GaAsSe (Pnma, orthorhombic) by HSE06, with r2SCAN's spin-orbit correction -> computed absorber band gap in the cell 1.80 eV